Simulation summary

Task: estimate the r2SCAN meta-GGA result for orthorhombic silver thiogallate (remark: signs depend on the cell's orientation).
Answer: Pockels coefficient r33 3.31 pm/V, Pockels coefficient r13 -1.70 pm/V, Pockels coefficient r23 -1.65 pm/V, Pockels coefficient r51 -1.57 pm/V and Pockels coefficient r42 -1.43 pm/V

Q: What does HSE06+SOC give for In0.125Ga0.875As0.625Sb0.375/In0.25Al0.75As0.3125Sb0.6875, strained to InP (001)?
A: The conduction-band edge of the second layer above that of the first layer is 0.597 eV, the valence-band edge of the first layer above that of the second layer is -0.0114 eV, the calculated band gap of the first layer is 0.596 eV and the calculated band gap of the second layer is 1.18 eV.

Task: estimate the r2SCAN meta-GGA result for orthorhombic Zn2GaO2N(100) in #36 (terminated by ZnO over GaN).
Answer: γ_surf 0.95 J m⁻²

Task: estimate the r²SCAN+rVV10 result for monoclinic AgBi3S5 in #12.
Answer: energy cost of the most favourable interchange of two atoms of different species 0.08 eV

Task: estimate the r2SCAN meta-GGA result for monoclinic Li3RhNp2Se6 in #12.
Answer: selenium 4p band centre (filled states only, valence band top at zero) -3.19 eV

Q: What does r2SCAN meta-GGA give for tetragonal CuAlGeS4 in #82?
A: The 3d-projected electron count per Cu site in the occupied bands is 9.7, the copper 3d band centre (filled states only, valence band top at zero) is -1.16 eV, the 3p-projected electron count per Al site in the occupied bands is 1.6, the 4s-projected electron count per Ge site in the occupied bands is 1.2, the germanium 4s band centre (filled states only, valence band top at zero) is -10.26 eV and the 4p-projected electron count per Ge site in the occupied bands is 2.1.

Q: What does r2SCAN meta-GGA give for monoclinic ZrAu2Zn6 in #12?
A: The 44 component of the elastic stiffness tensor in Voigt notation is 25.5 GPa, the 55 component of the elastic stiffness tensor in Voigt notation is 46.8 GPa, the 66 component of the elastic stiffness tensor in Voigt notation is 43.8 GPa, the 15 component of the elastic stiffness tensor in Voigt notation is 30.6 GPa and the 35 component of the elastic stiffness tensor in Voigt notation is -19.3 GPa.

Q: What does r²SCAN+rVV10 give for monoclinic LaAgSnTe3 in #11?
A: The E_hull is 41 meV per atom, the cohesive energy (E_coh) is 3.94 eV atom⁻¹, the crystal density is 6.58 g/cm³ and the energy of formation including the spin-orbit interaction is -0.865 eV atom⁻¹.

Task: estimate the r²SCAN+rVV10 result for Rb2CaCeSe4 in P2/m.
Answer: formation enthalpy -1.87 eV atom⁻¹

Task: estimate the r²SCAN+SOC result for monoclinic Ag6Te2Se in #12 (remark: The undoped crystal's own electrons and holes change the coefficient by 10 μV/K or more up to 10¹⁹ per cm³ at 300 K, up to 10²⁰ at 600 K and up to 10²⁰ at 900 K, and the second set's often at heavier doping and lower temperature too. Those values, of which some even have their sign reversed, hang on the gap, and on giving electrons and holes the same relaxation time. r2SCAN usually makes a gap too narrow. HSE06 gives these bands a gap of 0.07 eV).
Answer: Seebeck coefficient S of the undoped material at 300 K -75 μV K⁻¹, Seebeck coefficient S of the undoped material at 600 K -55 μV K⁻¹ and Seebeck coefficient S of the undoped material at 900 K -49 μV K⁻¹

Task: estimate the r²SCAN+rVV10 result for monoclinic Hf4S5 in #8 (spin-restricted).
Answer: crystal density 8.77 g/cm³ and density of states at the Fermi level 0.281 per eV per atom

Q: What does r2SCAN meta-GGA give for orthorhombic La3Pd2Al9 in #71?
A: The distance between the nearest palladium and aluminum atoms is 2.56 angstrom, the Al–Al nearest-neighbor distance is 2.68 angstrom and the distance between the nearest lanthanum and aluminum atoms is 3.22 angstrom.

Task: estimate the HSE06 hybrid DFT result for Au3Sb2F18 in P21/c.
Answer: calculated smallest valence-to-conduction band separation at the same k-point 2.69 eV and calculated band gap in the presence of spin-orbit coupling 2.52 eV

Q: What does PBEsol, with HSE06's band energies give for monoclinic sodium orthoantimonate (Na3SbO4) in #13?
A: The acoustic phonon contribution to electron resistivity (to the nearest 5%) is 0.00 %, the momentum relaxation time τm of electrons is 15 fs, the electron mobility along the highest-mobility axis (full matrix elements) is 73 cm²/(V s), the n-type Seebeck coefficient magnitude predicted by that model for 10¹⁸ carriers/cm³ is 340 μV K⁻¹, the HSE06 electron DOS effective mass is 0.40 m0 and the electron weighted mobility μw (mobility × DOS mass^(3/2)) is 16 cm²/(V s).

Task: estimate the r²SCAN-L result for hexagonal MgScAu in #189 (remark: doubtful: it includes the strain energy of another functional's geometry).
Answer: formation enthalpy -0.57 eV atom⁻¹

Task: estimate the r²SCAN+U+rVV10 result for monoclinic CdMnH2F8 in #12.
Answer: E_hull 60 meV per atom and crystal density 3.81 g/cm³